DFT results

* wolframite-type MgMoO₄ (P2/c): LDA cell volume (12 atoms) 126.0 Å³